Computed values

| crystal | symmetry | method | intensity reflection coefficient at 450 nm [%] | intensity reflection coefficient at 550 nm [%] | intensity reflection coefficient at 633 nm [%] | intensity reflection coefficient at 650 nm [%] |
|---|---|---|---|---|---|---|
| tetragonal SmIr2Si2 (samarium iridium silicide) | P4/nmm | r²SCAN | 43 | 49 | 53 | 54 |
| cubic Zr-Cu-Au compound Zr6CuAu | Pm-3 | r²SCAN | 59 | 68 | 68 | 69 |
| CaNi2As2 | I4/mmm | r²SCAN | 36 | 52 | 50 | 49 |
| cubic Ti-Co-Pt-In compound TiCoPtIn | F-43m | r²SCAN | 50 | 51 | 53 | 52 |
| orthorhombic Pt-Au-Zn compound Pt2AuZn4 | Cmmm | r²SCAN | 50 | 61 | 63 | 63 |
| rhombohedral Mg-Ga-Al compound Mg12Ga6Al | R-3 | r²SCAN | 86 | 85 | 85 | 85 |
| cubic Ti-Nb-V-Mo compound TiNbVMo | F-43m | r²SCAN | 54 | 54 | 52 | 53 |
| monoclinic Ca-Rh-Sn compound Ca2Rh2Sn | C2/c | r²SCAN | 53 | 53 | 53 | 53 |